Calculated properties

stibnite (antimony(III) sulfide); r2SCAN+rVV10; density: 4.31 g/cm³; cohesive energy: 3.26 eV/atom; vs experiment: density 4.6276 g/cm³ (stibnite, 298 K, X-ray diffraction), cohesive energy 3.12 eV per atom (heats of formation)